HfO3Sr (No. 127) was studied in DFT (r2SCAN), where its average partial charge on strontium by Bader partitioning equals 1.63 e, its average partial charge on hafnium by Bader partitioning equals 2.68 e and its average partial charge on oxygen by Bader partitioning equals -1.44 e. Within DFT (r2SCAN), Bi2Ti4Zn (No. 140) is found to have a shear elastic modulus of 49 GPa and a Young's modulus of 123 GPa.